Simulation summary

At the r2SCAN+rVV10 level, the orthorhombic LaYO3(110)/trigonal MgBr2(0001) interface shows a work of interfacial separation of 0.218 J/m², a shortest distance across the interface of 3.27 Å and an interface dipole of -0.0181 eV.

According to r2SCAN+rVV10, R-3m SrCN2(01-12) on R-3m NaTlO2(10-14) has a work of interfacial separation of 0.62 J/m², a shortest distance across the interface of 2.45 Å and an interface dipole of -0.09 eV.

According to r2SCAN+rVV10, the orthorhombic MgTe2O5(001)/cubic antiperovskite Sr3BiN(110) interface has a work of interfacial separation of 2.16 J/m², a shortest distance across the interface of 1.92 Å and an interface dipole of 0.93 eV.

At the r2SCAN+rVV10 level, the rhombohedral Ni3S2(10-11)/tetragonal Sn(110) interface shows a work of interfacial separation of 1.37 J/m², a shortest distance across the interface of 2.53 Å and a work function of Ni3S2 minus that of Sn of 0.158 eV.

According to r2SCAN+rVV10, Na(110) on ZrSi(210) (FeB structure) has a work of separation (WoS) of 0.99 J/m², a work of adhesion (limited to the metal's work of cohesion) of 0.53 J/m², a Young contact angle θ_Y of 0 ° and a separation between the metal and substrate slabs of 2.41 Å.

At the r2SCAN+rVV10 level, the bct In(110)/cubic ScSe(100) interface, coincidence cell 2 shows a work of interfacial separation of 0.893 J/m², a shortest distance across the interface of 3.00 Å and a work function of In minus that of ScSe of 1.02 eV.

According to r2SCAN+rVV10, the orthorhombic Y3GaO6(110)/tetragonal GeO2(100) interface has a work of interfacial separation of 1.33 J/m², a shortest distance across the interface of 1.88 Å and an interface dipole of -2.95 eV.

According to r2SCAN+rVV10, the orthorhombic MgTe2O5(110)/hexagonal InGaO3(0001) interface has a work of interfacial separation of 1.58 J/m², a shortest distance across the interface of 1.90 Å and an interface dipole of 0.0384 eV.